First-principles data

* tetragonal TiHgGa2 intermetallic [P4/mmm, #123]: r2SCAN meta-GGA ρ 9.53 g/cm3, energy above the convex hull of competing phases 175 meV/atom, E_coh per atom 2.89 eV atom⁻¹, density of states at the Fermi level 0.37 per eV per atom
* pseudobrookite-type Ga2TiO5, conduction electrons: HSE06 + spin-orbit coupling thermoelectric power (TEP) at room temperature with doping of 1e+18 per cubic centimetre -547 μV/K, thermoelectric power (TEP) at room temperature with doping of 1e+19 per cubic centimetre -350 μV/K, thermoelectric power (TEP) at room temperature with doping of 1e+20 per cubic centimetre -166 μV/K, thermoelectric power (TEP) at room temperature with doping of 1e+21 per cubic centimetre -60 μV/K